Ge2BC2 (I4/mmm) / SevenNet-l3i5 (machine-learned potential) / cell volume: 112.1 Å³ / number of atoms in the cell: 10
SrMnP (P4/nmm, tetragonal) / HSE06 hybrid DFT (remark: doubtful) / cell volume (Z = 2): 155.2 Å³ / volume per atom: 25.86 Å³
NaNCO (R3m) / GGA-PBEsol / cell volume (hexagonal axes, Z = 3): 171.3 Å³
NaFeO6I (P312, trigonal) / GGA-PBEsol / cell volume (Z = 1): 112.5 Å³
γ-Ge3N4 (Fd-3m, cubic) / PBE0 / cell volume: 549.4 Å³ / number of formula units Z: 8
Ca3LaAl8 (P3m1, trigonal) / MACE-MPA-0 (machine-learned potential) / cell volume (Z = 1): 258.2 Å³
HfTi3C2N2 (R3m) / MACE-MPA-0 (machine-learned potential) / cell volume (hexagonal axes): 252.1 Å³ / number of formula units Z: 3 / volume per atom: 10.51 Å³
Ga4Ta3NbO16 (I-42m, tetragonal) / GGA-PBEsol / cell volume (48 atoms): 584.4 Å³
Co4SnGe (Pmc21, orthorhombic) / GGA-PBEsol / cell volume: 146.3 Å³ / number of formula units Z: 2
Ti4C3N (R-3m, rhombohedral) / r2SCAN meta-GGA / cell volume (hexagonal axes): 239.0 Å³ / number of formula units Z: 3 / volume per atom: 9.960 Å³
MgZnC2N4 (R-3m) / GGA-PBEsol / cell volume (hexagonal axes): 256.1 Å³ / number of atoms in the cell: 24
BaZn2O3 (Cmc21, orthorhombic) / r2SCAN meta-GGA / cell volume: 358.6 Å³ / number of formula units Z: 4
ZrN2O5 (P-1, triclinic) / r2SCAN+rVV10 / cell volume: 807.0 Å³ / number of atoms in the cell: 64 / volume per atom: 12.61 Å³
BaGe3 (P63/mmc) / DFT-LDA (remark: doubtful: the k-mesh, or the interpolation on it, may be too coarse) / cell volume (8 atoms): 192.4 Å³ / volume per atom: 24.05 Å³
Zr2Ti2VN5 (R3m, rhombohedral) / PET-OMat-S (machine-learned potential) / cell volume (hexagonal axes, 30 atoms): 313.7 Å³ / volume per atom: 10.46 Å³
Pt10GaPb (Pmmm, orthorhombic) / PET-MAD-S 1.6 (machine-learned potential) / cell volume: 190.6 Å³ / number of atoms in the cell: 12 / volume per atom: 15.88 Å³